| crystal | space group | method | electrons outside the atoms per formula unit |
|---|---|---|---|
| Y2NiAl7 | No. 109 | r²SCAN | 0.67 |
| Zr5Ga | No. 123 | r²SCAN | 0.06 |
| Ba5Ca7 | No. 25 | r²SCAN | 0.30 |
| Ba6Ag2O | P21/c | r²SCAN | 0.10 |
| Sc3N2 | No. 164 | r²SCAN | 0.68 |
| Mg14FeSn | P-6m2 | r²SCAN | 1.48 |
| Sc6RuAl | No. 139 | r²SCAN | 0.19 |
| Cs8Au3I4 | No. 12 | r²SCAN+rVV10 | 0.35 |
| Sr6TeS4 | No. 63 | r²SCAN+rVV10 | 0.37 |
| Y6Zn23 | No. 225 | r²SCAN | 0.43 |
| YMg6Ag6 | No. 71 | r²SCAN | 0.04 |
| LaMg9Ga3 | No. 12 | r²SCAN | 0.87 |
| Sr6SbS4 | Cmcm | r²SCAN+rVV10 | 0.32 |
| LaYC | No. 12 | r²SCAN+rVV10 | 0.05 |
| CaLaSn | I4/mmm | r²SCAN | 0.30 |
| Mg5Ir | C2/m | r²SCAN | 0.16 |
| HfZr2Pd | No. 123 | r²SCAN | 0.17 |